1. tetragonal YNi2B2C in I4/mmm, #139: DFT (PBEsol) unit-cell volume 126.7 Å³, number of atoms in the cell 12
2. orthorhombic ordered PdGe0.5Si0.5 in Pmc21, #26: DFT (LDA) conventional cell volume 119.7 Å³, number of atoms in the cell 8
3. tetragonal NbRh2Al in P4/mmm, #123: PET-MAD-S 1.6 (machine-learned potential) unit-cell volume (4 atoms) 58.35 Å³
4. monoclinic Pt6Be2Al7 in C2/m, #12: DFT (r2SCAN) conventional cell volume 460.2 Å³, number of atoms in the cell 30
5. trigonal Mg3ZnO4 in P3m1, #156: DFT (PBE) cell volume 97.97 Å³, number of formula units Z 1
6. TiW in Cmmm: EAM (force field) conventional cell volume 67.16 Å³, number of formula units Z 2
7. orthorhombic ZrW2MoSe8 in Pmm2, #25: rev-vdW-DF2 volume of the unit cell (12 atoms) 257.9 Å³
8. orthorhombic Ta5W in Cmmm, #65: EAM (force field) unit cell volume 210.9 Å³, number of formula units Z 2
9. C14H14I6Sn in Cc: PET-OMAD-S (machine-learned potential) unit-cell volume (Z = 4) 2303 Å³
10. tetragonal CaGeN2 in I-42d, #122: hybrid DFT (HSE06) cell volume (Z = 4) 210.4 Å³
11. orthorhombic BAl2N3 in Immm, #71: SevenNet-l3i5 (machine-learned potential) cell volume 88.90 Å³, number of atoms in the cell 12, volume per atom 7.409 Å³
12. GaInS2 in R3m: SCAN unit cell volume (hexagonal axes) 270.9 Å³, number of atoms in the cell 12
13. body-centered cubic SeF6: rev-vdW-DF2 (remark: doubtful: two programs disagree under rev-vdW-DF2) volume of the unit cell 227.0 Å³, number of atoms in the cell 14, volume per atom 16.22 Å³
14. tetragonal Ge in P43212, #96: AM05 unit cell volume 248.0 Å³, number of atoms in the cell 12, volume per atom 20.67 Å³
15. tetragonal Sn8GaN4 in I4/m, #87: DFT (r2SCAN) cell volume V 532.1 Å³, number of atoms in the cell 26
16. tetragonal PbSnF4 in P4/mmm, #123: DFT (r2SCAN) cell volume 101.2 Å³, number of formula units Z 1
17. tetragonal NdIrInGa4 in P4/mmm, #123: SevenNet-l3i5 (machine-learned potential) unit cell volume (Z = 1) 140.2 Å³, volume per atom 20.03 Å³
18. L12 Fe3Ga: MACE-MPA-0 (machine-learned potential) volume of the conventional unit cell 49.04 Å³, number of atoms in the cell 4, volume per atom 12.26 Å³
19. cubic Mn3W in Fm-3m, #225: SevenNet-0 (machine-learned potential) conventional cell volume 199.1 Å³, number of formula units Z 4
20. tetragonal Sc5RuRh4 in P4/mmm, #123: DFT (r2SCAN) unit cell volume (Z = 1) 164.7 Å³
21. HfNbAl6 in C2/m: DFT (PBEsol) unit cell volume 260.5 Å³, number of formula units Z 2, volume per atom 16.28 Å³
22. tetragonal ordered LiMg0.5Cd0.5Sb in P-4m2, #115: r2SCAN0 cell volume 145.8 Å³, number of atoms in the cell 6
23. monoclinic Al2TiO5 in Cc, #9: r2SCAN+rVV10 cell volume (Z = 4) 297.0 Å³
24. BaAgAuF6 in C2: vdW-DF3-opt1 volume of the conventional unit cell 302.5 Å³, number of atoms in the cell 18
25. tetragonal CrFe2Co in I-4m2, #119: DFT (PBEsol) (remark: doubtful) unit cell volume 82.70 Å³, number of atoms in the cell 8
26. YAl3N4 in Pm: PET-MAD-S 1.6 (machine-learned potential) conventional cell volume (Z = 1) 97.37 Å³
27. tetragonal BaRuAs in P4/nmm, #129: r2SCAN+SOC unit cell volume 175.1 Å³, number of formula units Z 2
28. tetragonal CSe2 in P42/mnm, #136: r2SCAN+rVV10 cell volume 180.3 Å³, number of atoms in the cell 6, volume per atom 30.05 Å³
29. tetragonal Sc4GaN5 in I4/mmm, #139: DFT (PBE) unit-cell volume 224.1 Å³, number of formula units Z 2
30. tetragonal Y2FePdC in P4/mmm, #123: DFT (r2SCAN) unit cell volume (Z = 1) 90.75 Å³, volume per atom 18.15 Å³
31. cubic GeTe in Fm-3m: optB88-vdW unit cell volume (8 atoms) 219.5 Å³, volume per atom 27.43 Å³
32. KNaMo2O6 in P4/mmm: DFT (r2SCAN) unit cell volume (10 atoms) 117.8 Å³